Zn2N [R-3m] by PBE+D3(BJ) → unit cell volume (hexagonal axes, 9 atoms) 108.2 Å³
K3Au3Sb2 [R-3m] by r2SCAN+rVV10 → volume of the conventional unit cell (hexagonal axes, 24 atoms) 706.6 Å³
InPd4Ni [Cmmm] by DFT (r2SCAN) → conventional cell volume 179.7 Å³, number of atoms in the cell 12
ZrSc8N9 [I4/mmm] by DFT (r2SCAN) → unit cell volume 411.5 Å³, number of atoms in the cell 36
NaLi3PtO4 [P1] by DFT-PBEsol → unit cell volume 199.0 Å³, number of formula units Z 2, volume per atom 11.05 Å³
CdZnTe2 [P3m1] by PET-OMAD-S (machine-learned potential) → unit cell volume 124.3 Å³, number of atoms in the cell 4, volume per atom 31.07 Å³
Ir7Y4Ge6 [Im-3m] by r2SCAN+SOC → cell volume (34 atoms) 583.9 Å³
Hf3Pd [Pm-3n] by PET-OMat-S (machine-learned potential) → conventional cell volume 160.6 Å³, number of formula units Z 2
Ir2WTi3 [P4/mmm] by MACE-MPA-0 (machine-learned potential) → volume of the unit cell 91.76 Å³, number of atoms in the cell 6
Ru5CoTa2 [I4/mmm] by hybrid DFT (HSE06) → unit cell volume 222.6 Å³, number of atoms in the cell 16
Mg5Zn [P-62m] by LAK → cell volume V 124.1 Å³, number of formula units Z 1
NiV3P4O16 [Pm] by PBE+U → volume of the unit cell (24 atoms) 284.4 Å³
Rh3Sn [Fmmm] by HSE12 → volume of the unit cell 237.4 Å³, number of atoms in the cell 16
NbTiGeSi3 [C2] by PET-OMAD-S (machine-learned potential) → cell volume V 174.0 Å³, number of atoms in the cell 12
Ga3InCu [I4mm] by DFT (r2SCAN) → unit cell volume 178.5 Å³, number of formula units Z 2, volume per atom 17.85 Å³
NbZrTe4 [P2/m] by r2SCAN+rVV10 → unit-cell volume 172.1 Å³, number of atoms in the cell 6
Zr3Sn3N8 [R-3m] by PET-OMat-S (machine-learned potential) → volume of the unit cell (hexagonal axes) 578.5 Å³, number of formula units Z 3
BaTiO3 [Pm-3m] by AM05 → unit-cell volume (5 atoms) 63.33 Å³
NiMg3O4 [P4/mmm] by r2SCAN+U+rVV10 → unit cell volume 73.60 Å³, number of atoms in the cell 8
Ga3CuAs2Se2 [P-4m2] by DFT (LDA) → volume of the unit cell 173.7 Å³, number of atoms in the cell 8
VWSi4 [I41/amd] by DFT-PBEsol → unit cell volume 311.3 Å³, number of formula units Z 4
Zn2HgCdTe4 [P-42m] by PET-MAD-S 1.6 (machine-learned potential) → volume of the unit cell 254.0 Å³, number of atoms in the cell 8, volume per atom 31.75 Å³
Ba4CaO5 [I4/mmm] by rigid-ion Morse (force field) → unit cell volume 389.4 Å³, number of formula units Z 2
In4C3 [I-43d] by DFT (r2SCAN) → cell volume V 537.6 Å³, number of formula units Z 4
SrNaBr3 [R-3] by DFT (r2SCAN) → conventional cell volume (hexagonal axes) 1024 Å³, number of formula units Z 6
TaRuVO6 [P42nm] by MACE-MPA-0 (machine-learned potential) → volume of the unit cell (18 atoms) 202.4 Å³
3C-AlN by DFT (LDA) → unit cell volume (Z = 4) 81.37 Å³, volume per atom 10.17 Å³
Zr4ZnGa [I422] by HSEsol → cell volume V 235.9 Å³, number of atoms in the cell 12
MgP [P-6m2] by optB86b-vdW → unit cell volume (4 atoms) 74.34 Å³, volume per atom 18.59 Å³
Sn3PdLa2 [Cm] by DFT (r2SCAN) → unit-cell volume (Z = 2) 321.0 Å³
Ag [Fm-3m] by DFT-PBE → conventional cell volume (4 atoms) 71.29 Å³
Ga8FeEr2 [P4/mmm] by DFT (r2SCAN) → volume of the conventional unit cell (Z = 1) 193.6 Å³